DFT results

According to PBEsol, LiYPt2 (Fm-3m) has a volume of the unit cell (16 atoms) of 278.2 Å³.
According to HSEsol, Tl2HgSnSe4 (I-42m) has a volume of the unit cell of 439.4 Å³, a number of atoms in the cell of 16 and a volume per atom of 27.46 Å³.
At the r2SCAN level, MnZr5N6 (C2/m) shows a volume of the unit cell of 285.4 Å³ and a number of atoms in the cell of 24.
According to MACE-MPA-0 (machine-learned potential), α-quartz silicon dioxide has a volume of the unit cell of 120.4 Å³ and a number of atoms in the cell of 9.
At the PET-OMat-S (machine-learned potential) level, cubic perovskite cesium trichlorocuprate(II) shows a volume of the unit cell of 123.4 Å³, a number of atoms in the cell of 5 and a volume per atom of 24.67 Å³.
At the r2SCAN+rVV10 level, C5N6 (P3221) shows a volume of the unit cell (66 atoms) of 908.8 Å³.
According to PET-MAD-S 1.6 (machine-learned potential), CuAu-ordered InGaSb2 (P-4m2) has a volume of the unit cell of 127.7 Å³, a number of formula units Z of 1 and a volume per atom of 31.92 Å³.
At the BLYP level, NbAgCu4 (F-43m) shows a volume of the unit cell of 350.7 Å³ and a number of atoms in the cell of 24.
At the r2SCAN+D3(BJ) level, defect stannite zinc thiogallate shows a volume of the unit cell (Z = 2) of 284.7 Å³.
At the PBE level, MgCdHg2S4 (Pmm2) shows a volume of the unit cell of 205.5 Å³ and a number of formula units Z of 1.
At the SevenNet-0 (machine-learned potential) level, CoPtAl2 (P4/mmm) shows a volume of the unit cell of 52.49 Å³ and a number of atoms in the cell of 4.
According to r2SCAN+U, Li4ZnFeO6 (C2) has a volume of the unit cell (Z = 2) of 204.5 Å³.
According to r2SCAN, In2AlP2As (I-4m2) has a volume of the unit cell of 295.7 Å³ and a number of formula units Z of 2.
According to LDA, TaCu2Al (P4mm) has a volume of the unit cell (Z = 1) of 53.15 Å³.
According to BEEF-vdW, BiSbSSe2 (Pm) has a volume of the unit cell of 299.6 Å³ and a number of formula units Z of 2.
According to HSE06, KAg2AsO4 (I222) has a volume of the unit cell of 253.0 Å³ and a number of atoms in the cell of 16.
According to r2SCAN, W3Ru8Al (R3m) has a volume of the unit cell (hexagonal axes, Z = 3) of 532.6 Å³.
According to r2SCAN+rVV10, ZnC4N6 (Pnma) has a volume of the unit cell (44 atoms) of 659.6 Å³.
At the rev-vdW-DF2 level, HfSn2S2Se4 (P3m1) shows a volume of the unit cell of 223.7 Å³ and a number of atoms in the cell of 9.
According to r2SCAN, CuSn2S4 (Fd-3m) has a volume of the unit cell of 1187 Å³ and a number of formula units Z of 8.
According to PBE, Nd6Ni16Al7 (Fm-3m) has a volume of the unit cell (116 atoms) of 1829 Å³.
According to r2SCAN, Fe6Ir2GaGe3 (P-6m2) has a volume of the unit cell (12 atoms) of 159.5 Å³.
At the PBEsol level, Ca2TiGeN4 (I-4) shows a volume of the unit cell of 219.2 Å³ and a number of formula units Z of 2.
According to r2SCAN, Nb4Rh3Ir (Pmmm) has a volume of the unit cell (8 atoms) of 125.5 Å³.
At the PBE+D3(BJ) level, zinc dichloride (P42/nmc) shows a volume of the unit cell (6 atoms) of 143.1 Å³.
At the PBEsol level, Co5Ni3Pd2 (Amm2) shows a volume of the unit cell (20 atoms) of 227.4 Å³.
At the EAM (force field) level, WAl5 (P6322) shows a volume of the unit cell (12 atoms) of 202.6 Å³.
According to PBEsol, Ba2IrBiO6 (P-1) has a volume of the unit cell of 150.3 Å³ and a number of atoms in the cell of 10.
According to PET-MAD-S 1.6 (machine-learned potential), Li2ZrWO6 (R3) has a volume of the unit cell (hexagonal axes) of 320.0 Å³ and a number of formula units Z of 3.
At the PET-OMat-S (machine-learned potential) level, GeMg2Se3 (P-3m1) shows a volume of the unit cell of 130.3 Å³ and a number of formula units Z of 1.
According to r2SCAN, Co3PdNi8 (C2/m) has a volume of the unit cell (Z = 2) of 263.9 Å³.
At the PBEsol level, Mn9Fe3Co2Ge2 (Pm) (remark: doubtful) shows a volume of the unit cell (16 atoms) of 176.9 Å³.